DFT results

Ni2PbSc (Fm-3m)
functional: PET-OMAD, quasi-harmonic to first order, at constant pressure (on a structure that the potential relaxed and DFT didn't)
MLIP-predicted specific heat at constant pressure at room temperature: 100.0 J/(mol K)

CoCuO6Sm2 (R-3)
functional: a learned potential, quasi-harmonic to first order, at constant pressure, on a structure that the potential relaxed and DFT didn't
MLIP-predicted specific heat at constant pressure at room temperature: 212 J/(mol K)

AuScO2 (R-3m)
functional: a learned potential, quasi-harmonic to first order, at constant pressure, on a structure that the potential relaxed and DFT didn't
MLIP-predicted specific heat at constant pressure at room temperature: 79.2 J/(mol K)

CdPdPrZn3 (P-6m2)
functional: a learned potential, quasi-harmonic to first order, at constant pressure, on a structure that the potential relaxed and DFT didn't
MLIP-predicted specific heat at constant pressure at room temperature: 149.4 J/(mol K)